Q: What does DFT (PBEsol) give for La9Ir2Sn3 [P-3m1]?
A: The mean density of states in a window of roughly ±0.4 eV centred on EF is 0.931 states/eV per atom.

Task: estimate the PET-OMat-S (machine-learned potential) result for BaWSe3 [Pm-3m].
Answer: vL (polycrystal) 3.801 km/s, transverse sound velocity vt of the polycrystalline aggregate 1.863 km/s and θD^el 210.5 K

Task: estimate the DFT (r2SCAN) result for LaNi9Si2 (lanthanum nickel silicide) [I4_1/amd].
Answer: energy width ΔE of the hyperbolic window 0.00 eV and average interband ε₂ between 800 and 2500 nm 58

Q: What does r2SCAN+rVV10 with HSE06 band edges give for Co(0001) on AlN(11−20) (wurtzite structure)?
A: The Schottky barrier to the conduction band is 2.97 eV.

Task: estimate the DFT (r2SCAN) result for PbP2O7 [P2_1].
Answer: m* of holes at 8° from the normal to (100) 5.3 m_0, hole effective mass along [010] 9.4 m_0 and mh* (8° from c) 14 m_0

Task: estimate the r2SCAN+rVV10 result for the IrO2(110)–1L h-BN interface.
Answer: work per unit area to rigidly separate the interface 1.366 J m-2, vertical distance between the monolayer and the surface 1.959 Å, work function Φ of the contact 6.013 eV and sheet-induced vacuum level shift -0.382 eV

Q: What does DFT (r2SCAN) give for Fe3Al [I4/mmm]?
A: The lightness in the CIE L*a*b* color space is 79, the CIELAB a* is 0.00, the CIELAB yellow-blue coordinate b* is 3 and the CIELAB chroma C* is 3.

Q: What does r2SCAN+rVV10 give for Hf2Te3 (hafnium telluride) [P-1]?
A: The volume is 27.5 Å^3/atom.

Q: What does DFT (r2SCAN) give for Bi4V2O11 (bismuth vanadium oxide) [P1]?
A: The energy above the ground-state hull is 1 meV atom⁻¹, the cohesive energy is 4.81 eV/atom, the calculated density is 7.77 g/cm3 and the formation energy with SOC is -1.771 eV/atom.

Task: estimate the DFT (r2SCAN) result for lead dioxide (PbO2) [C2/m].
Answer: average Pb vibrational frequency ωav 128 cm^-1 and average O vibrational frequency ωav 384 cm^-1

Q: What does AM05 give for HfMoGe [Pnma] (+4.5% biaxial strain in the (100) plane)?
A: The mean density of states in a window of roughly ±0.4 eV centred on EF is 0.531 states/eV per atom.

Q: What does DFT (r2SCAN) give for Ag5AuF8 (silver gold fluoride) [I-4]?
A: The net magnetization is 0.00 μ_B/atom.

Task: estimate the r2SCAN+rVV10 result for cubic HfO2(110) deposited on orthorhombic Sc2S3(001).
Answer: work of separation per unit area 1.66 J m-2, shortest interatomic distance across the interface 1.94 Å and interface dipole potential step ΔV -0.69 eV

Q: What does DFT (r2SCAN) give for intermetallic MnPd14Sn [P4/mmm] (remark: metallic, and in good metals electrons carry most of the heat)?
A: The bulk modulus divided by modulus of rigidity is 3.62, the longitudinal wave speed cL is 4.59 km/s, the shear-wave speed cs is 2.06 km/s, the mean sound speed is 2.32 km/s, the Debye temperature is 280 K and the κL,min is 0.79 W/(m·K).

Q: What does DFT (r2SCAN) give for Y2ON [C2/c]?
A: The wavelength at the reflectance minimum is 420 nm and the R at the reflectance dip is 1 %.

Task: estimate the DFT (r2SCAN) result for intermetallic Y2AgIn2 [Amm2] (remark: metallic, and in good metals electrons carry most of the heat).
Answer: bulk modulus divided by modulus of rigidity 1.96, longitudinal wave speed cL 4.01 km/s, shear-wave speed cs 2.21 km/s, mean sound speed 2.46 km/s, Debye temperature 252 K and κL,min 0.55 W/(m·K)

In experiments on AlSb (F-43m), the thermal conductivity is 60 W/(m K) (298 K, undoped) and the thermal conductivity is 60 W/(m K) (sphalerite, 300 K).
Task: estimate the r2SCAN+rVV10 result for zinc-blende aluminum antimonide.
Answer: κph,a (300 K, r2SCAN BTE) 56.30 W/(m·K), lattice contribution to the thermal conductivity along b at 300 K (Boltzmann transport, r2SCAN meta-GGA) 56.30 W/(m·K), lattice thermal conductivity κL in the c direction at 300 K from the phonon BTE with the r2SCAN functional 56.30 W/(m·K), phonon mean-free-path at a normalised accumulated thermal conductivity of 0.5 at 300 K (Peierls–Boltzmann equation, r²SCAN) 322.8 nm, Tr(κL)/3 of the isotopically pure material at 300 K (BTE, r2SCAN functional) 58.70 W/(m·K) and 4-phonon to total scattering rate ratio for heat-carrying modes (phonon BTE, r2SCAN, 300 K) 21.0 %

Task: estimate the r2SCAN with spin-orbit coupling result for KSbTe [P21/m].
Answer: E_inv (r2SCAN, negative for inverted bands) 0.00 eV

Task: estimate the DFT (r2SCAN) result for intermetallic AgInGa2 [P2_1/m].
Answer: average net Bader charge per Ag atom -0.47 e, average net Bader charge per In atom 0.39 e and average net Bader charge per Ga atom 0.04 e

Task: estimate the r2SCAN+U result for V3Si2O8 [Pc].
Answer: calculated minimum direct band gap 0.60 eV

Task: estimate the r2SCAN+rVV10 result for Cs4Pa3USe12 (cesium protactinium uranium selenide) [Im-3m].
Answer: energy above the ground-state hull 1 meV atom⁻¹, cohesive energy 4.71 eV/atom, calculated density 6.07 g/cm3 and formation energy with SOC -1.611 eV/atom

Task: estimate the r2SCAN+rVV10 and r2SCAN result for RbAs (rubidium arsenide) [P2_12_12_1] (remark: signs depend on the cell's orientation).
Answer: piezo constant e14 0.08 C/m2, piezo constant e25 0.22 C/m2 and piezo constant e36 -0.05 C/m2

Task: estimate the DFT (r2SCAN) result for a (100) slab of intermetallic PuGa6 [P4/nbm] (top layer a half layer of PuGa2, then 2 Ga).
Answer: perpendicular relaxation of the outermost gallium atoms away from the slab's central plane -0.02 Å and perpendicular relaxation of the outermost plutonium atoms away from the slab's central plane -0.15 Å

Q: What does DFT (r2SCAN) give for intermetallic Ca2Ni2Ga [C2/c]?
A: The partial DOS of Ca 3d states at EF per eV and Ca atom is 0.19, the partial DOS of Ni 3d states at EF per eV and Ni atom is 0.34, the partial DOS of Ga 4s states at EF per eV and Ga atom is 0.025 and the partial DOS of Ga 4p states at EF per eV and Ga atom is 0.63.